Calculated properties

crystal  symmetry  system  method  remark  result  experiment
elpasolite K₂NaFeF₆  -  -  r2SCAN+U and HSE06  has imaginary modes  optical permittivity ε_opt 2.06; refractive index 1.44; Δn 0.000; reflectance in the transparent region below the gap 0.032; electronic polarizability αe 8.88 Å³ per formula unit; ωLO,max 569 cm^-1  -
TiW₈  I4/mmm  -  DFT (r2SCAN)  -  volume 16 Å^3/atom  -
Li₂NbH₆  P6̄2m  -  DFT (r2SCAN)  -  net spin moment 0.0 μ_B/atom  -
CdBe4Te5  I-4  interstitial H  the study of a defect (r2SCAN+rVV10, against HSE06's band edges)  -  defect formation energy at mid-gap under the most favorable growth conditions 1.67 eV  -
HgBeSe₂  I4̄2d  Se_Hg defect, in the growth that favours it most  r2SCAN with HSE06 band edges  further charges may be stable  ΔEf(q = +2) with the Fermi energy at the VBM 0.76 eV; ΔEf(q = +1) with the Fermi energy at the VBM 0.87 eV; ΔEf(q = 0) with the Fermi energy at the VBM 1.34 eV; ΔEf(q = -1) with the Fermi energy at the VBM 2.92 eV; ΔEf(q = -2) with the Fermi energy at the VBM 4.45 eV  -
FrNa2LiCu2P2  C2/m  -  DFT (PBEsol)  -  a-axis length 9.099 angstrom; cell parameter along the b axis 5.248 angstrom; c-axis lattice parameter 8.293 angstrom; density 4.109 g/cc; average nearest-neighbor distance 2.628 angstrom; lattice angle β of the conventional cell 108.4 degrees  -
diamond-cubic Ge  Fd-3m  As on Ge's site next to Sb on Ge's site  DFT (r2SCAN)  -  pairing energy (As_Ge (q = +1) + Sb_Ge (q = +1) -> (As_Ge-Sb_Ge) (q = +2), isolated defects minus complex) -0.40 eV  -
CaF2  Fm-3m  -  DFT (r2SCAN)  -  Eg (r2SCAN, 300 K) 6.99 eV  band gap = 12.5 eV
SrAu3Si2  P-1  -  hybrid DFT (HSE06)  -  electronic density of states near the Fermi level (within about 0.4 eV) 0.317 states/eV per atom  -
CdSb-type ZnAs  -  -  r2SCAN+SOC  The undoped crystal's own electrons and holes change the coefficient by 10 μV/K or more up to 10¹⁸ per cm³ at 600 K and up to 10¹⁹ at 900 K, and the second set's often at heavier doping and lower temperature too. Those values hang on the gap, and on giving electrons and holes the same relaxation time. r2SCAN usually makes a gap too narrow. HSE06 gives these bands a gap of 0.90 eV  intrinsic electrical conductivity divided by the relaxation time at 300 K 2.1e-05 ×10¹⁸ per Ω m s; intrinsic electrical conductivity divided by the relaxation time at 600 K 0.022 ×10¹⁸ per Ω m s; intrinsic electrical conductivity divided by the relaxation time at 900 K 0.29 ×10¹⁸ per Ω m s  -
DyNiCuSi₂  I4̄m2  -  DFT (r2SCAN)  -  formation energy -0.8 eV/atom  -
CuRhTeO₆  C2/c  -  r2SCAN+U  -  average Bader volume of Cu 9.6 Å^3; average Bader volume of Rh 10.8 Å^3; average Bader volume of Te 8.8 Å^3; average Bader volume of O 11.8 Å^3  -